Calculated properties

C₂Ca₆CoN₇ (P2₁2₁2, #18)
functional: r2SCAN meta-GGA
vib. entropy (50 K): 16 J/(mol K)
vib. entropy (100 K): 77 J/(mol K)
vib. entropy (200 K): 216 J/(mol K)
vib. entropy (298 K): 328 J/(mol K)
vib. entropy (600 K): 562 J/(mol K)
vib. entropy (1000 K): 750 J/(mol K)

Ba₂Bi₅Pt (I4mm, #107)
functional: r2SCAN+rVV10
energy above hull (E_hull): 129 meV atom⁻¹
cohesion energy: 3.48 eV/atom
Fermi-level density of states: 0.38 per eV per atom
bare linear specific-heat coefficient γb: 7.12 mJ/(mol K²)
ρ_calc: 9.19 g/cm3
spin-orbit-corrected formation energy per atom: -0.562 eV/atom

Cd₂Zn (Fm3̄m, #225)
functional: r2SCAN, harmonic
upper bound over lower bound of the lowest forbidden phonon frequency range (DFT-r2SCAN, 1 if there is none): 1.27
zero-point energy (r2SCAN): 18.1 meV atom⁻¹
DFT (r2SCAN) vibrational entropy at T = 298 K: 140.7 J/(mol K)

Mn2Pd9Ga (P4/mmm)
functional: r2SCAN meta-GGA
energy above hull (E_hull): 19 meV atom⁻¹
cohesion energy: 4.24 eV/atom
Fermi-level density of states: 0.77 per eV per atom
bare linear specific-heat coefficient γb: 22.0 mJ/(mol K²)
ρ_calc: 10.66 g/cm3

Y3Mg3PtAl2 (P-62m)
functional: r2SCAN meta-GGA
energy above hull (E_hull): 10 meV atom⁻¹
cohesion energy: 3.94 eV/atom
Fermi-level density of states: 0.62 per eV per atom
bare linear specific-heat coefficient γb: 13.23 mJ/(mol K²)
ρ_calc: 4.74 g/cm3
spin-orbit-corrected formation energy per atom: -0.566 eV/atom

Mg2CdO3 (P-3m1)
functional: r2SCAN meta-GGA
Cv(50 K): 11.4 J/(mol K)
Cv(100 K): 41.4 J/(mol K)
Cv(200 K): 94.8 J/(mol K)
Cv(298 K): 119.4 J/(mol K)
Cv(600 K): 141.0 J/(mol K)
Cv(1000 K): 146.4 J/(mol K)

Cu₈La₆O₃P₈ (C222, #21)
functional: r2SCAN meta-GGA
energy above hull (E_hull): 22 meV atom⁻¹
cohesion energy: 5.05 eV/atom
Fermi-level density of states: 0.14 per eV per atom
bare linear specific-heat coefficient γb: 8.0 mJ/(mol K²)
ρ_calc: 6.34 g/cm3

BaLaS₂ (R3̄m, #166)
functional: r2SCAN+rVV10
energy above hull (E_hull): 27 meV atom⁻¹
cohesion energy: 5.58 eV/atom
Fermi-level density of states: 0.41 per eV per atom
bare linear specific-heat coefficient γb: 3.84 mJ/(mol K²)
ρ_calc: 4.99 g/cm3

BaN2 (I4/mmm)
functional: PET-OMAD-S (machine-learned potential)
minimum optical phonon frequency ω_min at the Γ point (imaginary modes negative): 218.9 cm-1
direction-averaged CLTE at 300 K: 10.14 ×10⁻⁶ K⁻¹
CTE perpendicular to c at 300 K: 9.504 ×10⁻⁶ K⁻¹
c-axis coefficient of thermal expansion (CTE) at 300 K: 11.41 ×10⁻⁶ K⁻¹
Gruneisen gamma at 300 K: 0.977
heat capacity at 300 K under constant pressure: 62.04 J/(mol K)

Al₅Bi₃S₁₂ (Ia3̄d, #230)
functional: r2SCAN meta-GGA
Cv(50 K): 110 J/(mol K)
Cv(100 K): 244 J/(mol K)
Cv(200 K): 388 J/(mol K)
Cv(298 K): 442 J/(mol K)
Cv(600 K): 484 J/(mol K)
Cv(1000 K): 494 J/(mol K)

CaAs2O6 (P-31m)
functional: r2SCAN, quasi-harmonic to first order, at constant pressure, with the electrons' part, if any
constant-pressure heat capacity Cp at 300 K computed with the r2SCAN functional: 156.6 J/(mol K)

LaCu2Zn (R3m)
functional: r2SCAN meta-GGA
energy above hull (E_hull): 61 meV atom⁻¹
cohesion energy: 3.49 eV/atom
Fermi-level density of states: 0.82 per eV per atom
bare linear specific-heat coefficient γb: 7.68 mJ/(mol K²)
ρ_calc: 7.07 g/cm3

HfMo₂Nb (Fm3̄m, #225)
functional: PBEsol+DMFT
electronic heat capacity coefficient: 12.080 mJ/(mol K²)

Sb₄Se₃ (R3̄m, #166)
functional: r2SCAN+rVV10
energy above hull (E_hull): 21 meV atom⁻¹
cohesion energy: 2.94 eV/atom
Fermi-level density of states: 0.02 per eV per atom
bare linear specific-heat coefficient γb: 0.35 mJ/(mol K²)
ρ_calc: 6.04 g/cm3
spin-orbit-corrected formation energy per atom: -0.180 eV/atom

Ca₃MgSr (Pm3̄m, #221)
functional: r2SCAN meta-GGA
energy above hull (E_hull): 80 meV atom⁻¹
cohesion energy: 1.91 eV/atom
Fermi-level density of states: 0.99 per eV per atom
bare linear specific-heat coefficient γb: 11.60 mJ/(mol K²)
ρ_calc: 1.88 g/cm3

GeMnO₆Te (P312, #149)
functional: r2SCAN+U
Cv(50 K): 18.9 J/(mol K)
Cv(100 K): 57.6 J/(mol K)
Cv(200 K): 121.5 J/(mol K)
Cv(298 K): 161.1 J/(mol K)
Cv(600 K): 204.3 J/(mol K)
Cv(1000 K): 216.9 J/(mol K)